Calculated properties

CdSnS2 (R3m); DFT-PBEsol; unit cell volume (hexagonal axes) 339.1 Å³; number of atoms in the cell 12
U-Mo compound U$_2$Mo (#139); DFT-r2SCAN; volume of the unit cell 112.1 Å³; number of formula units Z 2
rock-salt MgSe (Fm-3m); DFT-PBEsol; conventional cell volume (8 atoms) 161.9 Å³; volume per atom 20.23 Å³
Ba3AlBi3 intermetallic (Cmce); r2SCAN+rVV10; volume of the conventional unit cell 2261 Å³; number of formula units Z 8; volume per atom 40.38 Å³
A15 AlV$_3$; DFT-PBEsol; cell volume V 107.3 Å³; number of formula units Z 2
La-Y-Cu compound LaYCu$_2$ (#225); PET-OMat-S (machine-learned potential); unit cell volume 363.9 Å³; number of formula units Z 4; volume per atom 22.74 Å³
Bi$_4$Ca$_{12}$K$_3$Se$_3$Br$_9$ (#155); DFT-r2SCAN; unit-cell volume (hexagonal axes, Z = 3) 2970 Å³
barium calcium magnesium oxide BaCa$_2$MgO (#123); WC; conventional cell volume (Z = 1) 132.6 Å³; volume per atom 26.51 Å³
MgKSbBr$_6$ (#149); DFT-r2SCAN; unit cell volume (9 atoms) 313.6 Å³
Be$_3$Hg$_2$S$_2$Te$_3$ (#44); DFT-HSE06; cell volume V (Z = 2) 467.4 Å³
Ni2VSe4 (P-42m); r2SCAN+rVV10; cell volume 156.5 Å³; number of formula units Z 1
barium silver telluride BaAg$_2$Te$_2$ (#139); DFT-HSE06; volume of the unit cell 294.9 Å³; number of formula units Z 2